{"formula": "Ba3Nb2O18P4", "sg": "P-1, triclinic", "case": "absolute temperature 300 K", "xc": "r²SCAN", "lattice contribution to the thermal conductivity parallel to a [W/m·K]": 1.1, "b-direction phonon thermal conductivity kph [W/m·K]": 0.75, "lattice thermal conductivity along the c axis [W/m·K]": 0.82}